Zr$_{3}$Ga$_{4}$ in Immm
functional: SG4
unit-cell volume: 255.4 Å³
number of formula units Z: 2
volume per atom: 18.24 Å³

Bi3SbS2Te4 in Cm
functional: optB88-vdW
volume of the conventional unit cell (Z = 2): 655.2 Å³
volume per atom: 32.76 Å³